- CoGa2Rh3 [P4/mmm, #123]: DFT-r2SCAN spin polarisation of the current 46 %
- F6RbZn2 [P-31m, #162]: DFT-r2SCAN spin polarisation of the current -100 %
- Ce3HgK3Se8 [C2/m, #12]: r²SCAN+rVV10 spin polarisation of the current 100 %